When CuMg3O4 (I41/acd, No. 142) is calculated with r2SCAN+U+rVV10, the E_form is -2.47 eV/atom.

When yttrium selenite (P-1, No. 2) is calculated with r²SCAN, the linear pressure coefficient of E_g is -69.0 meV/GPa, the calculated hydrostatic deformation potential of the gap (dE_g/dlnV) is 3.03 eV, the calculated V(∂E_g^dir/∂V) is 2.97 eV and the incompressibility K is 43.9 GPa.

When LuScO3 (P63cm) is calculated with r²SCAN, the density of states effective mass for electrons is 4.1 mₑ, the effective density of states in the conduction band at room temperature is 2.1e+20 cm^-3, the energy distance from the lowest conduction band to the next is 0.00 eV, the hole effective mass is 3.9 mₑ, the hole DOS mass m_dh is 4.2 mₑ and the VB effective density of states at room temperature is 2.2e+20 cm^-3.

When LiScSeS (R3m) is calculated with r²SCAN, the calculated VBM–CBM gap is 1.55 eV.

When Zr2Pt2Zn15 (R-3m, No. 166) is calculated with r²SCAN, the width of the hyperbolic frequency range is 0.00 eV and the absorptive part ε_2 of the interband dielectric function averaged from 800 to 2500 nm is 51.

We ran r²SCAN on NbNi4B2 (Cmmm) and found that its R(450 nm) is 55 %, its R(550 nm) is 63 %, its R(633 nm) is 64 % and its R(650 nm) is 64 %.

We ran r²SCAN on BaIn (Cmmm, No. 65) and found that its E_form is -0.55 eV/atom.

We ran r²SCAN on NiRuGaAl (Pmmm, No. 47) and found that its orbital-resolved DOS at E_F for Ni 3d (eV⁻¹ per Ni atom) is 0.27, its orbital-resolved DOS at E_F for Ru 4d (eV⁻¹ per Ru atom) is 0.34, its orbital-resolved DOS at E_F for Ga 4s (eV⁻¹ per Ga atom) is 0.006, its orbital-resolved DOS at E_F for Ga 4p (eV⁻¹ per Ga atom) is 0.13 and its orbital-resolved DOS at E_F for Al 3p (eV⁻¹ per Al atom) is 0.12.

We ran r²SCAN on beta-uranyl sulfate and found that its C46 is 5.0 GPa.

We ran r2SCAN+rVV10 with HSE06 band edges on the Cu(001)–SnO2-terminated BaSnO3(001) interface and found that its Schottky barrier height for electrons is -0.05 eV.

We ran r²SCAN on Mg7In6 (R-3m, No. 166) and found that its volume is 23.8 Å^3/atom.

We ran r2SCAN+U on Cd2FeNpO6 (P-1, No. 2) and found that its energy above the convex hull is 68 meV/atom, its calculated density is 7.89 g/cm^3 and its spin-orbit-corrected formation energy per atom is -2.127 eV/atom.

We ran a dielectric-dependent hybrid with spin–orbit coupling on the LaScO3/Sr0.5Ca0.5ZrO3 heterojunction on a (001) LaScO3 substrate (remark: this method failed a lab check: barrier for electrons) and found that its conduction-band edge of the second layer above that of the first layer is -0.735 eV.

When KBeInF4 (P21/m, No. 11) is calculated with r2SCAN+rVV10 shifted to the HSE06 gap, the refractive index in the long-wavelength limit is 2.03, the optical permittivity ε_opt is 4.11, the refractive index at a wavelength of 589 nm is 2.14, the birefringence in the long-wavelength limit is 0.946, the optical birefringence at 589 nm is 1.336 and the absorption threshold for vertical transitions at α = 1 μm⁻¹ is 1.76 eV.

When Sc6Co2Te (Immm, No. 71) is calculated with r²SCAN, the 5p orbital population per Te atom (occupied states) is 4.5 and the Te 5p-band center vs. E_F (occupied states) is -5.08 eV.

We ran PBEsol on Ag2CuInS4 (I-42m) (+1.6% biaxial strain in the (001) plane) and found that its calculated VBM–CBM gap is 0.00 eV.